Simulation summary

monoclinic LiAg3Ge2O6 (space group P21) by PBEsol -> unit cell volume 319.0 Å³, number of atoms in the cell 24
orthorhombic MgZn4S5 (space group Imm2) by r²SCAN+rVV10 -> volume of the conventional unit cell (20 atoms) 399.0 Å³
pilsenite (Bi4Te3) (space group R-3m) by PBE -> unit-cell volume (hexagonal axes, Z = 3) 750.8 Å³
hexagonal RbNaS (space group P63/mmc) by r²SCAN+rVV10 -> unit cell volume (Z = 2) 167.6 Å³
hexagonal TaReMoP3 (space group P-6) by PBEsol -> unit cell volume (6 atoms) 86.48 Å³, volume per atom 14.41 Å³
hexagonal CaGa2Bi2 (space group P63/mmc) by PBEsol -> unit cell volume (10 atoms) 294.7 Å³
monoclinic MnFe2Ni3 (space group P2/m) by PET-OMat-S (machine-learned potential) -> cell volume 68.44 Å³, number of atoms in the cell 6
Mn8Sn (space group I4/mmm) by PET-OMat-S (machine-learned potential) -> volume of the conventional unit cell (Z = 2) 213.9 Å³
tetragonal silver tungsten sulfide (Ag2WS4) (space group I-42m) by r²SCAN+rVV10 -> volume of the conventional unit cell 335.4 Å³, number of formula units Z 2, volume per atom 23.95 Å³
rhombohedral Pb5S3SeTe (space group R3m) by PBEsol -> unit cell volume (hexagonal axes, 30 atoms) 829.6 Å³
monoclinic W2Re2Se7Te (space group Pm) by PBE+D3(BJ) -> unit cell volume 244.3 Å³, number of formula units Z 1
monoclinic BiP6 (space group C2/m) by LDA -> unit cell volume (Z = 2) 255.2 Å³, volume per atom 18.23 Å³